First-principles data

r²SCAN+rVV10 gives ScMnBa₂Te₅ (space group #36) a mean net atomic charge of Ba from Bader analysis of 1.40 e, a mean net atomic charge of Mn from Bader analysis of 0.89 e, a mean net atomic charge of Sc from Bader analysis of 1.70 e and a mean net atomic charge of Te from Bader analysis of -1.08 e.
DFT (r2SCAN) gives YPd<sub>4</sub>Au<sub>8</sub> (space group I4/mmm, #139) a mean net atomic charge of Y from Bader analysis of 2.01 e, a mean net atomic charge of Pd from Bader analysis of -0.03 e and a mean net atomic charge of Au from Bader analysis of -0.24 e.
r²SCAN+rVV10 gives C<sub>11</sub>H<sub>9</sub>BrN<sub>2</sub>O<sub>2</sub> (space group P-1, #2) a mean net atomic charge of C from Bader analysis of 0.32 e, a mean net atomic charge of H from Bader analysis of 0.19 e, a mean net atomic charge of O from Bader analysis of -1.22 e, a mean net atomic charge of N from Bader analysis of -1.33 e and a mean net atomic charge of Br from Bader analysis of -0.11 e.
DFT (r2SCAN) gives Sc3NiPt2 (space group P-3m1) a mean net atomic charge of Sc from Bader analysis of 1.63 e, a mean net atomic charge of Ni from Bader analysis of -1.02 e and a mean net atomic charge of Pt from Bader analysis of -1.93 e.
DFT (r2SCAN) gives Sc<sub>4</sub>Mg<sub>2</sub>Zr (space group Cmmm, #65) a mean net atomic charge of Sc from Bader analysis of 0.50 e, a mean net atomic charge of Mg from Bader analysis of -0.36 e and a mean net atomic charge of Zr from Bader analysis of -1.27 e.
r²SCAN+rVV10 predicts that Fr<sub>3</sub>Cu<sub>3</sub>Sb<sub>2</sub> (space group R-3m, #166) has a mean net atomic charge of Fr from Bader analysis of 0.71 e, a mean net atomic charge of Cu from Bader analysis of -0.15 e and a mean net atomic charge of Sb from Bader analysis of -0.83 e.
DFT (r2SCAN) predicts that La<sub>4</sub>CO<sub>2</sub>S (space group P2/m, #10) has a mean net atomic charge of La from Bader analysis of 1.62 e, a mean net atomic charge of C from Bader analysis of -2.05 e, a mean net atomic charge of O from Bader analysis of -1.47 e and a mean net atomic charge of S from Bader analysis of -1.49 e.
DFT (r2SCAN) predicts that TiMn<sub>2</sub>B<sub>4</sub> (space group Immm, #71) has a mean net atomic charge of Ti from Bader analysis of 1.54 e, a mean net atomic charge of Mn from Bader analysis of 0.71 e and a mean net atomic charge of B from Bader analysis of -0.74 e.
DFT (r2SCAN) gives Au4In3 (space group I4/mmm) a mean net atomic charge of Au from Bader analysis of -0.54 e and a mean net atomic charge of In from Bader analysis of 0.71 e.
r²SCAN+rVV10 gives TeSe<sub>2</sub> (space group C2, #5) a mean net atomic charge of Te from Bader analysis of 0.39 e and a mean net atomic charge of Se from Bader analysis of -0.19 e.
DFT (r2SCAN) predicts that ZrTi<sub>2</sub>Fe (space group P4/mmm, #123) has a mean net atomic charge of Zr from Bader analysis of -0.05 e, a mean net atomic charge of Ti from Bader analysis of 0.78 e and a mean net atomic charge of Fe from Bader analysis of -1.52 e.
DFT (r2SCAN) gives NbNiP2 (space group P63/mmc) a mean net atomic charge of Nb from Bader analysis of 1.25 e, a mean net atomic charge of Ni from Bader analysis of 0.20 e and a mean net atomic charge of P from Bader analysis of -0.72 e.
DFT (r2SCAN) gives Rh<sub>2</sub>PdZn<sub>3</sub> (space group Cmmm, #65) a mean net atomic charge of Rh from Bader analysis of -0.50 e, a mean net atomic charge of Pd from Bader analysis of -0.42 e and a mean net atomic charge of Zn from Bader analysis of 0.47 e.
DFT (r2SCAN) predicts that Ti<sub>3</sub>Ni<sub>4</sub>Bi<sub>2</sub>Sb<sub>2</sub> (space group I-42m, #121) has a mean net atomic charge of Ti from Bader analysis of 1.39 e, a mean net atomic charge of Ni from Bader analysis of -0.75 e, a mean net atomic charge of Bi from Bader analysis of -0.32 e and a mean net atomic charge of Sb from Bader analysis of -0.26 e.
DFT (r2SCAN) predicts that Sr<sub>3</sub>Pd<sub>2</sub>Sn<sub>7</sub> (space group Cmmm, #65) has a mean net atomic charge of Sr from Bader analysis of 1.37 e, a mean net atomic charge of Pd from Bader analysis of -0.95 e and a mean net atomic charge of Sn from Bader analysis of -0.32 e.
DFT (r2SCAN) gives YPt<sub>4</sub>Zn<sub>8</sub> (space group I4/mmm, #139) a mean net atomic charge of Y from Bader analysis of 1.79 e, a mean net atomic charge of Pt from Bader analysis of -1.06 e and a mean net atomic charge of Zn from Bader analysis of 0.31 e.
DFT (r2SCAN) gives Ca<sub>2</sub>Au<sub>4</sub>ZnSn<sub>3</sub> (space group P-4m2, #115) a mean net atomic charge of Ca from Bader analysis of 1.47 e, a mean net atomic charge of Au from Bader analysis of -1.05 e, a mean net atomic charge of Zn from Bader analysis of 0.34 e and a mean net atomic charge of Sn from Bader analysis of 0.30 e.
DFT (r2SCAN) gives La<sub>3</sub>BiO<sub>7</sub> (space group Cmcm, #63) a mean net atomic charge of La from Bader analysis of 2.16 e, a mean net atomic charge of Bi from Bader analysis of 2.60 e and a mean net atomic charge of O from Bader analysis of -1.30 e.
DFT (r2SCAN) gives Ta<sub>2</sub>NbRh (space group P4/mmm, #123) a mean net atomic charge of Ta from Bader analysis of 0.58 e, a mean net atomic charge of Nb from Bader analysis of 0.16 e and a mean net atomic charge of Rh from Bader analysis of -1.31 e.
DFT (r2SCAN) gives Zr<sub>2</sub>Ni<sub>2</sub>Pd<sub>2</sub>InAl (space group P-4m2, #115) a mean net atomic charge of Zr from Bader analysis of 1.63 e, a mean net atomic charge of Ni from Bader analysis of -0.88 e, a mean net atomic charge of Pd from Bader analysis of -1.41 e, a mean net atomic charge of In from Bader analysis of 0.08 e and a mean net atomic charge of Al from Bader analysis of 1.25 e.
DFT (r2SCAN) predicts that ErNb<sub>6</sub>Sn<sub>5</sub> (space group R-3m, #166) has a mean net atomic charge of Er from Bader analysis of 1.53 e, a mean net atomic charge of Nb from Bader analysis of 0.46 e and a mean net atomic charge of Sn from Bader analysis of -0.86 e.
DFT (r2SCAN) predicts that PdF3 (space group Pnma) has a mean net atomic charge of Pd from Bader analysis of 1.67 e and a mean net atomic charge of F from Bader analysis of -0.56 e.
DFT (r2SCAN) gives Ta<sub>2</sub>Nb<sub>3</sub>W<sub>3</sub> (space group Immm, #71) a mean net atomic charge of Ta from Bader analysis of 0.22 e, a mean net atomic charge of Nb from Bader analysis of 0.62 e and a mean net atomic charge of W from Bader analysis of -0.77 e.
DFT (r2SCAN) predicts that La<sub>5</sub>ZnSn<sub>3</sub> (space group P6<sub>3</sub>/mcm, #193) has a mean net atomic charge of La from Bader analysis of 1.22 e, a mean net atomic charge of Zn from Bader analysis of -0.70 e and a mean net atomic charge of Sn from Bader analysis of -1.80 e.
r²SCAN+rVV10 gives Cs<sub>8</sub>Bi<sub>2</sub>Te (space group Immm, #71) a mean net atomic charge of Cs from Bader analysis of 0.65 e, a mean net atomic charge of Bi from Bader analysis of -1.84 e and a mean net atomic charge of Te from Bader analysis of -1.48 e.
r²SCAN+U predicts that NiP<sub>2</sub>O<sub>7</sub> (space group P-1, #2) has a mean net atomic charge of Ni from Bader analysis of 1.55 e, a mean net atomic charge of P from Bader analysis of 3.89 e and a mean net atomic charge of O from Bader analysis of -1.33 e.
r²SCAN+rVV10 gives K<sub>2</sub>Na<sub>3</sub>TlCl<sub>6</sub> (space group C2/m, #12) a mean net atomic charge of K from Bader analysis of 0.84 e, a mean net atomic charge of Na from Bader analysis of 0.88 e, a mean net atomic charge of Tl from Bader analysis of 0.70 e and a mean net atomic charge of Cl from Bader analysis of -0.84 e.
DFT (r2SCAN) predicts that ScAu<sub>3</sub> (space group I4/mmm, #139) has a mean net atomic charge of Sc from Bader analysis of 1.73 e and a mean net atomic charge of Au from Bader analysis of -0.58 e.
DFT (r2SCAN) gives W<sub>6</sub>AlSi (space group Pm-3, #200) a mean net atomic charge of W from Bader analysis of -0.22 e, a mean net atomic charge of Al from Bader analysis of 1.84 e and a mean net atomic charge of Si from Bader analysis of -0.53 e.
DFT (r2SCAN) gives pseudo-hollandite TlCr<sub>5</sub>Se<sub>8</sub> a mean net atomic charge of Tl from Bader analysis of 0.67 e, a mean net atomic charge of Cr from Bader analysis of 1.25 e and a mean net atomic charge of Se from Bader analysis of -0.87 e.
DFT (r2SCAN) gives Gd<sub>3</sub>Os<sub>2</sub>O<sub>10</sub> (space group P-1, #2) a mean net atomic charge of Gd from Bader analysis of 2.23 e, a mean net atomic charge of Os from Bader analysis of 2.32 e and a mean net atomic charge of O from Bader analysis of -1.13 e.
r²SCAN+rVV10 gives C<sub>11</sub>H<sub>11</sub>NO<sub>5</sub> (space group P-1, #2) a mean net atomic charge of C from Bader analysis of 0.24 e, a mean net atomic charge of H from Bader analysis of 0.14 e, a mean net atomic charge of O from Bader analysis of -0.91 e and a mean net atomic charge of N from Bader analysis of 0.35 e.